{"compound": "wurtzite aluminum arsenide", "method": "r²SCAN", "unit-cell volume (4 atoms) [Å³]": 91.49}
{"compound": "K2DyHoO4", "space_group": "P2/m", "method": "r²SCAN", "unit-cell volume (8 atoms) [Å³]": 127.0, "volume per atom [Å³]": 15.87}
{"compound": "La2YAg6Al6", "space_group": "Fmmm", "method": "GGA-PBEsol", "unit-cell volume (Z = 4) [Å³]": 1229, "volume per atom [Å³]": 20.49}
{"compound": "In4Al2B2SbAs7", "space_group": "Amm2", "method": "GGA-PBEsol", "unit-cell volume (32 atoms) [Å³]": 762.0}